Computed values

Calculations on Ba4NiO6 (R-3c) with r²SCAN+U yield an entropy of lattice vibrations at 50 K of 32 J/(mol K), an entropy of lattice vibrations at 100 K of 95 J/(mol K), an entropy of lattice vibrations at 200 K of 209 J/(mol K), an entropy of lattice vibrations at 298 K of 297 J/(mol K), an entropy of lattice vibrations at 600 K of 474 J/(mol K) and an entropy of lattice vibrations at 1000 K of 610 J/(mol K).
Calculations on Mn3Fe2Si3 (P63/mcm, no. 193) with r2SCAN meta-GGA yield an entropy of lattice vibrations at 50 K of 7.2 J/(mol K), an entropy of lattice vibrations at 100 K of 40.8 J/(mol K), an entropy of lattice vibrations at 200 K of 122.4 J/(mol K), an entropy of lattice vibrations at 298 K of 188.0 J/(mol K), an entropy of lattice vibrations at 600 K of 316.8 J/(mol K) and an entropy of lattice vibrations at 1000 K of 416.8 J/(mol K).
With r2SCAN meta-GGA, we obtain for VAsO4 (P21/c, no. 14) an entropy of lattice vibrations at 50 K of 5.4 J/(mol K), an entropy of lattice vibrations at 100 K of 23.4 J/(mol K), an entropy of lattice vibrations at 200 K of 66.6 J/(mol K), an entropy of lattice vibrations at 298 K of 104.4 J/(mol K), an entropy of lattice vibrations at 600 K of 190.2 J/(mol K) and an entropy of lattice vibrations at 1000 K of 262.2 J/(mol K).
With r2SCAN meta-GGA, we obtain for Sr4CaF10 (I4/m, no. 87) an entropy of lattice vibrations at 50 K of 22 J/(mol K), an entropy of lattice vibrations at 100 K of 99 J/(mol K), an entropy of lattice vibrations at 200 K of 267 J/(mol K), an entropy of lattice vibrations at 298 K of 396 J/(mol K), an entropy of lattice vibrations at 600 K of 642 J/(mol K) and an entropy of lattice vibrations at 1000 K of 830 J/(mol K).
With r2SCAN meta-GGA, we obtain for ZrSi64 (P-43m, no. 215) an entropy of lattice vibrations at 50 K of 52 J/(mol K), an entropy of lattice vibrations at 100 K of 266 J/(mol K), an entropy of lattice vibrations at 200 K of 793 J/(mol K), an entropy of lattice vibrations at 298 K of 1261 J/(mol K), an entropy of lattice vibrations at 600 K of 2268 J/(mol K) and an entropy of lattice vibrations at 1000 K of 3062 J/(mol K).
With r2SCAN meta-GGA, we obtain for CrAsTe (Pca21, no. 29) an entropy of lattice vibrations at 50 K of 9.0 J/(mol K), an entropy of lattice vibrations at 100 K of 32.4 J/(mol K), an entropy of lattice vibrations at 200 K of 72.3 J/(mol K), an entropy of lattice vibrations at 298 K of 99.6 J/(mol K), an entropy of lattice vibrations at 600 K of 150.0 J/(mol K) and an entropy of lattice vibrations at 1000 K of 188.1 J/(mol K).
Calculations on Ni3P2Se8 (P-3m1, no. 164) with r²SCAN+rVV10 yield an entropy of lattice vibrations at 50 K of 68 J/(mol K), an entropy of lattice vibrations at 100 K of 170 J/(mol K), an entropy of lattice vibrations at 200 K of 332 J/(mol K), an entropy of lattice vibrations at 298 K of 445 J/(mol K), an entropy of lattice vibrations at 600 K of 660 J/(mol K) and an entropy of lattice vibrations at 1000 K of 823 J/(mol K).
With r2SCAN meta-GGA, we obtain for FeAsP (P21/c, no. 14) an entropy of lattice vibrations at 50 K of 1.8 J/(mol K), an entropy of lattice vibrations at 100 K of 11.4 J/(mol K), an entropy of lattice vibrations at 200 K of 39.3 J/(mol K), an entropy of lattice vibrations at 298 K of 62.7 J/(mol K), an entropy of lattice vibrations at 600 K of 110.7 J/(mol K) and an entropy of lattice vibrations at 1000 K of 147.9 J/(mol K).
With r²SCAN+rVV10, we obtain for CaLa2Se4 (P2/m) an entropy of lattice vibrations at 50 K of 37.8 J/(mol K), an entropy of lattice vibrations at 100 K of 109.2 J/(mol K), an entropy of lattice vibrations at 200 K of 212.8 J/(mol K), an entropy of lattice vibrations at 298 K of 279.3 J/(mol K), an entropy of lattice vibrations at 600 K of 399.0 J/(mol K) and an entropy of lattice vibrations at 1000 K of 487.9 J/(mol K).
Calculations on La2Ti4O11 (C2/c, no. 15) with r2SCAN meta-GGA yield an entropy of lattice vibrations at 50 K of 20 J/(mol K), an entropy of lattice vibrations at 100 K of 78 J/(mol K), an entropy of lattice vibrations at 200 K of 209 J/(mol K), an entropy of lattice vibrations at 298 K of 325 J/(mol K), an entropy of lattice vibrations at 600 K of 576 J/(mol K) and an entropy of lattice vibrations at 1000 K of 784 J/(mol K).
With r²SCAN+rVV10, we obtain for Mg4TeSe3 (R3m, no. 160) an entropy of lattice vibrations at 50 K of 37.6 J/(mol K), an entropy of lattice vibrations at 100 K of 97.6 J/(mol K), an entropy of lattice vibrations at 200 K of 198.4 J/(mol K), an entropy of lattice vibrations at 298 K of 268.8 J/(mol K), an entropy of lattice vibrations at 600 K of 402.4 J/(mol K) and an entropy of lattice vibrations at 1000 K of 503.2 J/(mol K).
Calculations on VB4O7 (Cmcm, no. 63) with r²SCAN+U yield an entropy of lattice vibrations at 50 K of 1 J/(mol K), an entropy of lattice vibrations at 100 K of 13 J/(mol K), an entropy of lattice vibrations at 200 K of 53 J/(mol K), an entropy of lattice vibrations at 298 K of 102 J/(mol K), an entropy of lattice vibrations at 600 K of 240 J/(mol K) and an entropy of lattice vibrations at 1000 K of 372 J/(mol K).